First-principles data

We ran r2SCAN on RhTaO4 [Cmmm, no. 65] and found that its absorption of a small sphere in water (400 to 700 nm) is 5.1 μm²/μm³ and its absorption of a small sphere in water (700 to 1350 nm) is 1.1 μm²/μm³.

We ran r2SCAN on Hf2Rh3Ga [P-3m1, no. 164] and found that its absorption of a small sphere in water (400 to 700 nm) is 11 μm²/μm³ and its absorption of a small sphere in water (700 to 1350 nm) is 8.9 μm²/μm³.

When MnNbO4 [I-4m2, no. 119] is calculated with r²SCAN+U, the absorption of a small sphere in water (400 to 700 nm) is 4.9 μm²/μm³ and the absorption of a small sphere in water (700 to 1350 nm) is 3.8 μm²/μm³.

We ran r2SCAN on Sr3Ge4Si2 [C2/m, no. 12] and found that its absorption of a small sphere in water (400 to 700 nm) is 13 μm²/μm³ and its absorption of a small sphere in water (700 to 1350 nm) is 11 μm²/μm³.

We ran r2SCAN on Heusler Ni2TaAl and found that its absorption of a small sphere in water (400 to 700 nm) is 9.9 μm²/μm³ and its absorption of a small sphere in water (700 to 1350 nm) is 7.6 μm²/μm³.

When Ca2Zn3AlGe4 [P-4m2] is calculated with r2SCAN, the absorption of a small sphere in water (400 to 700 nm) is 10 μm²/μm³ and the absorption of a small sphere in water (700 to 1350 nm) is 5.9 μm²/μm³.

When CrCoRh2 [I4/mmm, no. 139] is calculated with r2SCAN, the absorption of a small sphere in water (400 to 700 nm) is 10 μm²/μm³ and the absorption of a small sphere in water (700 to 1350 nm) is 3.0 μm²/μm³.

We ran r2SCAN on Ag2Au3In [Pmmn, no. 59] and found that its absorption of a small sphere in water (400 to 700 nm) is 29 μm²/μm³ and its absorption of a small sphere in water (700 to 1350 nm) is 1.5 μm²/μm³.

When Ti3Ta [Pmm2] is calculated with r2SCAN, the absorption of a small sphere in water (400 to 700 nm) is 12 μm²/μm³ and the absorption of a small sphere in water (700 to 1350 nm) is 4.7 μm²/μm³.

When triiron aluminide [Immm, no. 71] is calculated with r2SCAN, the absorption of a small sphere in water (400 to 700 nm) is 18 μm²/μm³ and the absorption of a small sphere in water (700 to 1350 nm) is 6.0 μm²/μm³.

We ran r2SCAN on V2PtC [P6_3/mmc, no. 194] and found that its absorption of a small sphere in water (400 to 700 nm) is 12 μm²/μm³ and its absorption of a small sphere in water (700 to 1350 nm) is 3.8 μm²/μm³.

When Hf2BSe [R-3m] is calculated with r2SCAN, the absorption of a small sphere in water (400 to 700 nm) is 13 μm²/μm³ and the absorption of a small sphere in water (700 to 1350 nm) is 8.8 μm²/μm³.

When La2IrPd3Al4 [P-4m2, no. 115] is calculated with r2SCAN, the absorption of a small sphere in water (400 to 700 nm) is 26 μm²/μm³ and the absorption of a small sphere in water (700 to 1350 nm) is 5.4 μm²/μm³.

We ran r2SCAN on plutonium monosulfide [R-3m, no. 166] and found that its absorption of a small sphere in water (400 to 700 nm) is 27 μm²/μm³ and its absorption of a small sphere in water (700 to 1350 nm) is 5.1 μm²/μm³.

When Dy2CoGa8 [P4/mmm, no. 123] is calculated with r2SCAN, the absorption of a small sphere in water (400 to 700 nm) is 11 μm²/μm³ and the absorption of a small sphere in water (700 to 1350 nm) is 3.9 μm²/μm³.

When Ca2NbIr3 [P63/mmc] is calculated with r2SCAN, the absorption of a small sphere in water (400 to 700 nm) is 13 μm²/μm³ and the absorption of a small sphere in water (700 to 1350 nm) is 4.9 μm²/μm³.

When LaAuSi3 [I4mm, no. 107] is calculated with r2SCAN, the absorption of a small sphere in water (400 to 700 nm) is 10 μm²/μm³ and the absorption of a small sphere in water (700 to 1350 nm) is 3.6 μm²/μm³.

We ran r2SCAN on Y2NiIrAl [Imm2] and found that its absorption of a small sphere in water (400 to 700 nm) is 18 μm²/μm³ and its absorption of a small sphere in water (700 to 1350 nm) is 5.7 μm²/μm³.

When MnNiPtAl [F-43m, no. 216] is calculated with r2SCAN, the absorption of a small sphere in water (400 to 700 nm) is 22 μm²/μm³ and the absorption of a small sphere in water (700 to 1350 nm) is 8.8 μm²/μm³.

When RhIr2Pt [R3m, no. 160] is calculated with r2SCAN, the absorption of a small sphere in water (400 to 700 nm) is 7.3 μm²/μm³ and the absorption of a small sphere in water (700 to 1350 nm) is 1.5 μm²/μm³.

When Ag2Zn8Al3 [P2/m, no. 10] is calculated with r2SCAN, the absorption of a small sphere in water (400 to 700 nm) is 6.1 μm²/μm³ and the absorption of a small sphere in water (700 to 1350 nm) is 2.1 μm²/μm³.

We ran r2SCAN on La4ScGa5 [P4/mmm, no. 123] and found that its absorption of a small sphere in water (400 to 700 nm) is 15 μm²/μm³ and its absorption of a small sphere in water (700 to 1350 nm) is 4.2 μm²/μm³.

When Sc6CS5 [C2/m, no. 12] is calculated with r2SCAN, the absorption of a small sphere in water (400 to 700 nm) is 22 μm²/μm³ and the absorption of a small sphere in water (700 to 1350 nm) is 18 μm²/μm³.

We ran r²SCAN+rVV10 on Cu2Te3 [C2/m, no. 12] and found that its absorption of a small sphere in water (400 to 700 nm) is 20 μm²/μm³ and its absorption of a small sphere in water (700 to 1350 nm) is 4.3 μm²/μm³.

We ran r2SCAN on Zr6C2N [P-31m, no. 162] and found that its absorption of a small sphere in water (400 to 700 nm) is 16 μm²/μm³ and its absorption of a small sphere in water (700 to 1350 nm) is 6.9 μm²/μm³.

When Pd3CuSb8 [R-3, no. 148] is calculated with r2SCAN, the absorption of a small sphere in water (400 to 700 nm) is 9.7 μm²/μm³ and the absorption of a small sphere in water (700 to 1350 nm) is 3.2 μm²/μm³.

When Au4GaSb [P-1, no. 2] is calculated with r2SCAN, the absorption of a small sphere in water (400 to 700 nm) is 12 μm²/μm³ and the absorption of a small sphere in water (700 to 1350 nm) is 2.4 μm²/μm³.

When MgRh2Ga5 [Immm, no. 71] is calculated with r2SCAN, the absorption of a small sphere in water (400 to 700 nm) is 15 μm²/μm³ and the absorption of a small sphere in water (700 to 1350 nm) is 4.6 μm²/μm³.

We ran r2SCAN on Pt7Ag6 [R-3m] and found that its absorption of a small sphere in water (400 to 700 nm) is 19 μm²/μm³ and its absorption of a small sphere in water (700 to 1350 nm) is 3.5 μm²/μm³.

When LaPt3 [R-3m] is calculated with r2SCAN, the absorption of a small sphere in water (400 to 700 nm) is 13 μm²/μm³ and the absorption of a small sphere in water (700 to 1350 nm) is 4.2 μm²/μm³.

When TlCu2Se2 [I4/mmm, no. 139] is calculated with r2SCAN, the absorption of a small sphere in water (400 to 700 nm) is 8.4 μm²/μm³ and the absorption of a small sphere in water (700 to 1350 nm) is 13 μm²/μm³.

We ran r2SCAN on TiFeCo2Ir2Ga2 [P-4m2, no. 115] and found that its absorption of a small sphere in water (400 to 700 nm) is 7.6 μm²/μm³ and its absorption of a small sphere in water (700 to 1350 nm) is 2.7 μm²/μm³.